Simulation summary

When C₆H₄FNO (space group P2₁, #4) is calculated with rVV10, the conventional cell volume is 293.8 Å³ and the number of formula units Z is 2.

We ran r2SCAN on Zr3TiO4S4 (space group R3) and found that its unit cell volume (hexagonal axes) is 540.4 Å³, its number of formula units Z is 3 and its volume per atom is 15.01 Å³.